Computed values

At the r²SCAN level, BaMgS2 (Pnma) shows a volume of the unit cell of 422.5 Å³, a number of atoms in the cell of 16 and a volume per atom of 26.40 Å³. At the r²SCAN level, GaAl₂B₂N₅ (Imm2) shows a volume of the unit cell (20 atoms) of 172.7 Å³. At the B3PW91 level, La₂Se₃ (R-3c) shows a volume of the unit cell (hexagonal axes, 30 atoms) of 1010 Å³ and a volume per atom of 33.66 Å³. At the r²SCAN level, CdO (P3m1) shows a volume of the unit cell (Z = 6) of 195.6 Å³. At the r²SCAN+rVV10 level, BaAu₂SiTe₄ (I222) shows a volume of the unit cell (16 atoms) of 518.9 Å³. At the r²SCAN level, ordered NbTiGe₀.₅Si₀.₅ (P4mm) shows a volume of the unit cell (6 atoms) of 96.15 Å³. At the PBEsol level, MoCoNi2Al2 (I4/mmm) shows a volume of the unit cell (24 atoms) of 286.6 Å³ and a volume per atom of 11.94 Å³. According to r²SCAN, Sr₃Ga₂O₅Cl₂ (P2₁2₁2₁) has a volume of the unit cell (Z = 4) of 876.5 Å³. At the r²SCAN level, Pd₅Bi₂ (C2/m) shows a volume of the unit cell of 505.7 Å³ and a number of formula units Z of 4. According to r²SCAN, Ba₂Pt₄AuSn₃ (P-4m2) has a volume of the unit cell (10 atoms) of 239.7 Å³ and a volume per atom of 23.97 Å³. According to PBEsol, In₄AlGaAs₆ (Cm) has a volume of the unit cell of 629.4 Å³ and a number of formula units Z of 2. At the BEEF-vdW level, Zr₄Ta₂Si₄C (C2/m) shows a volume of the unit cell (Z = 2) of 410.2 Å³. At the PBEsol level, wurtzite CdSe (P63mc) shows a volume of the unit cell (Z = 2) of 113.0 Å³. According to r²SCAN+rVV10, Rb₂SiTe₂S (P-1) has a volume of the unit cell (Z = 2) of 445.8 Å³ and a volume per atom of 37.15 Å³. At the r²SCAN level, Mn2Rh2Al (I4/mmm) shows a volume of the unit cell of 137.6 Å³ and a number of atoms in the cell of 10. At the r²SCAN level, Ag₂MgSiS₄ (Pmn2₁) shows a volume of the unit cell of 345.1 Å³ and a number of formula units Z of 2. At the PBEsol level, In₃NPAs (Imm2) shows a volume of the unit cell of 269.4 Å³, a number of atoms in the cell of 12 and a volume per atom of 22.45 Å³. At the PET-MAD-S 1.6+D3(BJ) (machine-learned potential) level, Pb3SnO4 (Pm) shows a volume of the unit cell (Z = 1) of 151.1 Å³. At the PBEsol level, Fe₇Co (Fm-3m) (remark: doubtful) shows a volume of the unit cell (Z = 4) of 321.1 Å³. At the r²SCAN-L level, NdB₄ (P4/mbm) shows a volume of the unit cell of 215.6 Å³ and a number of formula units Z of 4. According to r²SCAN, YScO₂(O₂) (P2/c) has a volume of the unit cell (24 atoms) of 280.1 Å³. At the r²SCAN level, Ba₇MgIr₈F₄₈ (P-1) shows a volume of the unit cell of 905.6 Å³ and a number of formula units Z of 1. At the r²SCAN level, ScRh₁₈Zn₁₀B₈ (P4/mbm) shows a volume of the unit cell (74 atoms) of 908.0 Å³. At the LDA level, PdNiGe (P6₃/mmc) shows a volume of the unit cell of 77.86 Å³ and a number of formula units Z of 2. At the r²SCAN level, ScRh₃Si₂ (P6/mmm) shows a volume of the unit cell of 91.80 Å³, a number of formula units Z of 1 and a volume per atom of 15.30 Å³. At the PBEsol level, Cd₂Hg₂Se₃Te (Pm) shows a volume of the unit cell of 239.2 Å³ and a number of formula units Z of 1. According to MACE-MPA-0+D3(BJ) (machine-learned potential), trigonal Te (P3221) (remark: doubtful: it relaxed to a cell whose proportions differ from the given one's by over 8%) has a volume of the unit cell of 92.47 Å³ and a number of atoms in the cell of 3. According to r²SCAN, BaSr₂CaPd (P4/mmm) has a volume of the unit cell (5 atoms) of 220.9 Å³. At the PET-OMat-S (machine-learned potential) level, Bi₂MnFeO₆ (R3) shows a volume of the unit cell (hexagonal axes, 30 atoms) of 386.0 Å³. At the r²SCAN level, Sr3Al2Ge4 (C2/m) shows a volume of the unit cell (18 atoms) of 442.2 Å³ and a volume per atom of 24.57 Å³. According to r²SCANh, Ta₂O₅ (C2) has a volume of the unit cell of 155.8 Å³ and a number of atoms in the cell of 14. According to r²SCAN+D3(BJ)-ATM, TlInTi₂O₇ (C2) has a volume of the unit cell (Z = 2) of 308.6 Å³.